compound, space group, case, method, result, experiment
YMgGa, P63/mmc, -, DFT-r2SCAN, G 45 GPa; Young's modulus of elasticity 109 GPa, -
Sb2O3, Pccn, "F on O's site, site 4c at 0.25 0.25 0.52", DFT-HSE06, ε(+/-) − Ev 2.59 eV; Ec − ε(+/-) 0.60 eV, -
La₂Ni₃PdSi₄, P4̄m2, -, DFT-r2SCAN, "ħω_p (intraband, unscreened) 4.31 eV; smallest principal Drude plasma energy ħω_p 3.02 eV; position of the lowest plasmon resonance 15.31 eV; opaque-surface solar absorptance α_sol 44 %; light transmittance τv of a 10 nm layer 32 %; hyperbolic window width 0.00 eV", -
C₁₆H₁₈Cu₃N₂O₁₈P₄, P1̄, -, r²SCAN+rVV10, elastic constant C45 -1.1 GPa; elastic constant C46 -7.2 GPa; elastic constant C56 -1.9 GPa, -
Cs3Sr2I2Cl5, I4/mmm, -, r²SCAN+rVV10, energy above the convex hull 33 meV per atom; cohesive energy of the solid 3.75 eV per atom; density 3.50 g/cm3; SOC-corrected formation energy -2.434 eV per atom, -
La₇PN₅, Cmcm, -, DFT-r2SCAN, PDOS(EF) of lanthanum 5d orbitals per eV per atom of La 0.44; PDOS(EF) of lanthanum 4f orbitals per eV per atom of La 0.048; PDOS(EF) of phosphorus 3p orbitals per eV per atom of P 0.046; PDOS(EF) of nitrogen 2p orbitals per eV per atom of N 0.035, -
cubic double perovskite Sr₂GaSbO₆, -, -, DFT-r2SCAN, energy above the convex hull 6 meV per atom; cohesive energy of the solid 5.07 eV per atom; density 6.29 g/cm3; SOC-corrected formation energy -2.460 eV per atom, "Sr2GaSbO6 (tetragonal, I4/m): density 6.22 g/cm³"
CaPtAl₃, Pnma, -, DFT-r2SCAN, cell volume per atom 19.3 Å³/atom, -
KNaSnF₆, Pna2₁, -, DFT-r2SCAN, electron Fröhlich coupling constant 5.32; stabilisation energy of the electron polaron 215 meV; m*_pol (electron) 3.3 m_e; effective LO phonon energy ħω_LO 37 meV, -
GaSbO₃, R3̄, at 300 K, r²SCAN+rVV10, frequency at which the normalised accumulated lattice thermal conductivity reaches 50% 44 cm⁻¹; frequency at which the normalised accumulated lattice thermal conductivity reaches 90% 131 cm⁻¹, -
ZnB2C8N8, P-3m1, -, r²SCAN+rVV10, G 8 GPa; Young's modulus of elasticity 22 GPa, -
C₁₅H₇BBr₄F₂N₂, C2/c, -, r²SCAN+rVV10, energy separation between the two highest valence bands 0.00 eV, -